Computed values

* N4 Na2 Nb1 V1 (Pc, no. 7): DFT-r2SCAN density 3.53 g/cm3, E_coh 5.00 eV per atom
* As3 La1 Mg3 (R3m, no. 160): r2SCAN+rVV10 density 4.11 g/cm3, formation energy ΔE_cp relative to the most competing phases 25 meV per atom, E_coh 3.75 eV per atom
* Al1 Li1 S2 (Pna2₁, no. 33): DFT-r2SCAN density 2.05 g/cm3, formation energy ΔE_cp relative to the most competing phases -89 meV per atom, E_coh 4.24 eV per atom
* I2 Yb1 (Pnma, no. 62): r2SCAN+rVV10 density 6.79 g/cm3, formation energy ΔE_cp relative to the most competing phases 135 meV per atom, E_coh 3.33 eV per atom; vs lab value: I2 Yb1 (hexagonal, P-3m1): density 5.8 g/cm³
* Na1 Rb1 Se1 (P4/nmm, no. 129): r2SCAN+rVV10 density 3.42 g/cm3, formation energy ΔE_cp relative to the most competing phases -47 meV per atom, E_coh 2.86 eV per atom
* C1 I4 Y3 (C2/m, no. 12): r2SCAN+rVV10 density 5.36 g/cm3, formation energy ΔE_cp relative to the most competing phases 20 meV per atom, E_coh 4.65 eV per atom, D(E_F) 0.23 per eV per atom
* Mg5TaO3N3 (P1): DFT-r2SCAN density 5.51 g/cm3, formation energy ΔE_cp relative to the most competing phases 40 meV per atom, E_coh 5.39 eV per atom
* Sr4Fe4O11 (Cmmm): DFT-r2SCAN density 5.44 g/cm3, formation energy ΔE_cp relative to the most competing phases -16 meV per atom, E_coh 5.35 eV per atom
* Ba2PdWO6 (I4/m): DFT-r2SCAN density 7.65 g/cm3, formation energy ΔE_cp relative to the most competing phases 60 meV per atom, E_coh 5.74 eV per atom
* As1 Li1 O2 (C2/c, no. 15): DFT-r2SCAN density 3.57 g/cm3, formation energy ΔE_cp relative to the most competing phases 30 meV per atom, E_coh 4.24 eV per atom
* Sc2ICl2 (C2/m): r2SCAN+rVV10 density 3.81 g/cm3, formation energy ΔE_cp relative to the most competing phases 26 meV per atom, E_coh 4.25 eV per atom
* GdRe2Si2 (I4/mmm): DFT-r2SCAN density 11.31 g/cm3, E_coh 6.17 eV per atom, D(E_F) 0.70 per eV per atom
* F4 Mn1 (Cmce, no. 64): r2SCAN+U density 3.72 g/cm3, formation energy ΔE_cp relative to the most competing phases 57 meV per atom
* Au1 Mg1 Pt1 Sc1 (F4̄3m, no. 216): DFT-r2SCAN density 10.95 g/cm3, formation energy ΔE_cp relative to the most competing phases 15 meV per atom, E_coh 4.65 eV per atom, D(E_F) 0.45 per eV per atom
* trigonal Bi₂Ge₂Te₅: r2SCAN+rVV10 density 7.14 g/cm3, formation energy ΔE_cp relative to the most competing phases 35 meV per atom, E_coh 3.01 eV per atom; vs lab value: density 7.17 g/cm³ (trigonal, 293 K, from X-ray cell)
* Ba2 Hf1 O6 W1 (Fm3̄m, no. 225): DFT-r2SCAN density 8.73 g/cm3, formation energy ΔE_cp relative to the most competing phases 98 meV per atom, E_coh 6.64 eV per atom, D(E_F) 0.27 per eV per atom
* matlockite (PbClF) (P4/nmm, no. 129): r2SCAN+rVV10 density 7.24 g/cm3, formation energy ΔE_cp relative to the most competing phases -47 meV per atom, E_coh 3.86 eV per atom; vs lab value: density 7.16 g/cm³ (matlockite, calculated from measured cell, X-ray cell)
* Cd1 K1 P1 (P4/nmm, no. 129): r2SCAN+rVV10 density 3.99 g/cm3, formation energy ΔE_cp relative to the most competing phases -93 meV per atom, E_coh 2.41 eV per atom
* Be1 Pt1 Zn1 (P6₃/mmc, no. 194): DFT-r2SCAN density 12.06 g/cm3, formation energy ΔE_cp relative to the most competing phases 107 meV per atom, E_coh 4.13 eV per atom, D(E_F) 0.29 per eV per atom
* CuAu-ordered InGaP₂: DFT-PBEsol density 4.522 g/cm3, average nearest-neighbor distance 2.417 Å, mean nearest-neighbour (NN) distance of indium for a coordination number of 4 2.522 Å, mean nearest-neighbour (NN) distance of gallium for a coordination number of 4 2.382 Å
* Ga3PSe3 (Pc): r2SCAN+rVV10 density 4.90 g/cm3, formation energy ΔE_cp relative to the most competing phases 4 meV per atom, E_coh 3.60 eV per atom
* CeIr3B2 (P6/mmm): DFT-r2SCAN density 15.04 g/cm3, E_coh 7.04 eV per atom, D(E_F) 0.37 per eV per atom
* Mn2 O6 Pb1 Th1 (Pmc2₁, no. 26): PBE+U density 8.36 g/cm3, D(E_F) 0.14 per eV per atom
* I (Pnma, no. 62): r2SCAN+rVV10 density 5.12 g/cm3, formation energy ΔE_cp relative to the most competing phases -2 meV per atom, E_coh 1.46 eV per atom; vs lab value: I2 (Cmce): density 4.94 g/cm³ (293 K, given as specific gravity), cohesive energy 1.105 eV per atom (298 K, heat of atomization at 25 C)
* Nb3B4 (Immm): DFT-r2SCAN density 7.30 g/cm3, E_coh 7.13 eV per atom, D(E_F) 0.277 per eV per atom; vs lab value: density 7.3 g/cm³
* Pb1 Se3 Sr2 (P3̄m1, no. 164): r2SCAN+rVV10 density 5.71 g/cm3, formation energy ΔE_cp relative to the most competing phases 16 meV per atom, E_coh 4.32 eV per atom
* Ruddlesden-Popper Sr₂MnO₄: r2SCAN+rVV10 density 5.53 g/cm3, formation energy ΔE_cp relative to the most competing phases -29 meV per atom, E_coh 5.53 eV per atom
* Mn1 Pt6 Ru1 (Fm3̄m, no. 225): DFT-r2SCAN density 18.39 g/cm3, formation energy ΔE_cp relative to the most competing phases 17 meV per atom, E_coh 5.71 eV per atom, D(E_F) 0.92 per eV per atom
* Li1 O4 V1 Zn1 (Cmcm, no. 63): DFT-r2SCAN density 3.96 g/cm3, formation energy ΔE_cp relative to the most competing phases 87 meV per atom, E_coh 4.96 eV per atom; vs lab value: Li1 O4 V1 Zn1 (spinel, Fd-3m): density 4.34 g/cm³ (high-pressure spinel form, X-ray density)
* Cs3PtO3I (P63/m): DFT-r2SCAN density 5.02 g/cm3, formation energy ΔE_cp relative to the most competing phases -51 meV per atom, E_coh 3.57 eV per atom
* K2 S1 Sc2 Se3 (Pm, no. 6): r2SCAN+rVV10 density 3.64 g/cm3, formation energy ΔE_cp relative to the most competing phases 6 meV per atom, E_coh 4.61 eV per atom
* Mg2 N3 Ta1 (Cc, no. 9): DFT-r2SCAN density 7.23 g/cm3, E_coh 5.60 eV per atom